TiNbW2N4 (Amm2) / PBEsol+DMFT / electronic heat capacity coefficient γ 5.968 mJ/(mol K²)
LaMgSi (Pnma, #62) / DFT (r2SCAN) / energy above hull 34 meV/atom / cohesive energy 4.01 eV/atom / states at Fermi level 0.48 per eV per atom / unenhanced Sommerfeld coefficient 3.36 mJ/(mol K²) / density 4.33 g/cm³
Ca6Ni5O15 (P2_1, #4) / r2SCAN+U / isochoric heat capacity (50 K) 55 J/(mol K) / isochoric heat capacity (100 K) 179 J/(mol K) / isochoric heat capacity (200 K) 385 J/(mol K) / isochoric heat capacity (298 K) 497 J/(mol K) / isochoric heat capacity (600 K) 603 J/(mol K) / isochoric heat capacity (1000 K) 632 J/(mol K)
V4CrMn (P4/mmm, #123), -1.2% biaxial strain in the (100) plane / PBEsol+DMFT / electronic heat capacity coefficient γ 15.066 mJ/(mol K²)